Simulation summary

compound	symmetry	functional	reflectance trough wavelength [nm]	reflectivity at the dip wavelength [%]
orthorhombic PrNiO3	-	r²SCAN+U	480	11
orthorhombic ScMg5In6	Immm, orthorhombic	DFT (r2SCAN)	520	69
orthorhombic HfTi2NiCu2Al3	Amm2, orthorhombic	DFT (r2SCAN)	450	46
cubic Er5Mg24	I-43m, cubic	DFT (r2SCAN)	510	67